Simulation summary

According to DFT (r2SCAN), K<sub>3</sub>TlPd<sub>3</sub>O<sub>8</sub> (space group C2/m) has a K 3p orbital occupancy per atom of 5.9, a centre of gravity of the occupied K 3p states with respect to the top of the valence band of -13.88 eV, a Tl 6s orbital occupancy per atom of 1.0, a centre of gravity of the occupied Tl 6s states with respect to the top of the valence band of -5.82 eV, a Tl 6p orbital occupancy per atom of 0.7 and a centre of gravity of the occupied Tl 6p states with respect to the top of the valence band of -4.06 eV.
According to DFT (r2SCAN), Ca8RhSn2 (space group C2/m) has a Rh 4d orbital occupancy per atom of 9.0, a Rh 4d-band center vs. E<sub>F</sub> (occupied states) of -1.74 eV, a Sn 5s orbital occupancy per atom of 1.7, a Sn 5s-band center vs. E<sub>F</sub> (occupied states) of -7.21 eV, a Sn 5p orbital occupancy per atom of 4.5 and a Sn 5p-band center vs. E<sub>F</sub> (occupied states) of -1.77 eV.